DFT (r2SCAN) gives Sn2Pt9Ni [P4/mmm, No. 123] a formation energy of -0.3 eV per atom. vdW-DF3-opt2 predicts that cubic BiAgCs2Br6 has a formation energy of -1.1 eV per atom. DFT (r2SCAN) gives CuAsSe [Pnma] a formation energy of -0.2 eV per atom. DFT-PBEsol gives rock salt ZrN [Fm-3m, No. 225] a formation energy of -1.9 eV per atom. Measurements on ZrN (Fm-3m) find a formation enthalpy of -87 kcal/mol (298 K).